Simulation summary

Compound & Space group & Method & Remark & Result \\
\hline
L12 Pd3Fe & - & r2SCAN & - & total spin moment 4.43 μB/formula unit \\
Li6La3Bi3Te4O24 & I4132 & r2SCAN & - & magnetic moment per formula unit 0.00 μB \\
TbMg2 Laves phase & - & PBE & 4f moments left out & net magnetic moment per formula unit 0.00 μB \\
Hg2Pt3S8 & R-3m & r2SCAN & - & magnetic moment 0.00 μB/formula unit \\
TiMoCo3Pt3 & P-4m2 & PBEsol & another spin order may be lower & magnetic moment per formula unit 2.82 μB \\
SrAuSb & P6_3/mmc & r2SCAN & - & total magnetic moment 0.00 μB/formula unit \\
Cu16FeIn7O32 & C2 & r2SCAN+U & - & magnetic moment 0.00 μB/formula unit \\
HfBeSi & P6_3/mmc & r2SCAN & - & total spin moment 0.00 μB/formula unit \\
CoPt2Cu2 & R3m & PBEsol & another spin order may be lower & total magnetic moment per formula unit 1.95 μB \\
Be7BAs3 & Amm2 & r2SCAN & - & net magnetic moment per formula unit 0.00 μB \\
K4Mo2O6S2·3H2O & C2/c & r2SCAN & - & magnetic moment 0.00 μB/formula unit \\
Li5SiN3 & C222_1 & r2SCAN & - & total spin moment 0.00 μB per formula unit \\
CeU2O7 & Cm & r2SCAN+U & the magnetic order is undecided & magnetic moment 2.0 μB/formula unit \\
ZnMnSeTe & R-3m & LDA & another spin order may be lower & total magnetic moment 3.39 μB per formula unit \\
MgRhAsO6 & P-31c & r2SCAN & - & net moment 0.00 μB per formula unit \\
Ba3RuP3 & P-1 & r2SCAN & - & magnetic moment per formula unit 0.00 μB \\
Mg2Sc2Se5 & C2/m & r2SCAN+rVV10 & - & magnetic moment 0.00 μB/formula unit \\
Bi2IrVTe6 & Pmn21 & r2SCAN+rVV10 & the magnetic order is undecided & net moment per formula unit 2.05 μB \\
BaLa2GeSe2 & Cmcm & r2SCAN+rVV10 & - & magnetic moment 0.00 μB per formula unit \\
KOsOBr4 & C2/m & vdW-DF-cx & - & magnetic moment 0.00 μB per formula unit \\
Ba3ScCo2O9 & P-3m1 & BEEF-vdW & another spin order may be lower & total magnetic moment 3.14 μB per formula unit \\
RbTl4Br5 & R-3m & r2SCAN+rVV10 & - & magnetic moment 0.00 μB per formula unit \\
TiNi4Pt5 & P4/mmm & PBEsol+SOC & doubtful; another spin order may be lower & total magnetic moment 2.51 μB/formula unit \\
Mn2Ir2Co2GaSi & P-4m2 & r2SCAN & - & total magnetic moment per formula unit 9.15 μB \\